Simulation summary

PET-OMat-S (machine-learned potential) predicts that GaIn3Li4 [P4/mmm] (remark: doubtful: it relaxed to a cell whose proportions differ from the given one's by over 8%) has a lowest ω_opt(Γ) (< 0 if imaginary) of 53.67 cm⁻¹.

r2SCAN+rVV10 with HSE06 band edges predicts that Zr_{In} in InBr3 [R-3] (Δμ at the growth limit of lowest defect ΔHf) has a defect formation energy at mid-gap of -0.39 eV.

r²SCAN predicts that SnRuFeTi [F-43m] has a V/N of 15 Å^3/atom.

r2SCAN+rVV10 gives CsLiTcI6 [P312] a Tc-site field-gradient asymmetry parameter of 0.51, an absolute value of the nuclear quadrupole coupling constant of technetium of 0.339 MHz, a maximum technetium nuclear quadrupole resonance (NQR) frequency of 0.055 MHz, an electric field gradient Vzz at I of 49.9 ×10²¹ V/m², an I-site field-gradient asymmetry parameter of 0.12 and an absolute value of the nuclear quadrupole coupling constant of iodine of 830 MHz.

r²SCAN predicts that NbNi6Al [P4/mmm] has a hyperbolic bandwidth of 0.00 eV and a mean ε2 over 800–2500 nm (interband only, no Drude term) of 48.

PBEsol gives SrCdPBr [R3m] a lowest ω_opt(Γ) (< 0 if imaginary) of 70.28 cm⁻¹.

r²SCAN predicts that PbCaSiO5 [C2/c] has a V/N of 13 Å^3/atom.

r²SCAN gives SnRuLa [Pnma] a wavelength of the reflectance dip of 550 nm and a minimum reflectance of the dip of 43 %.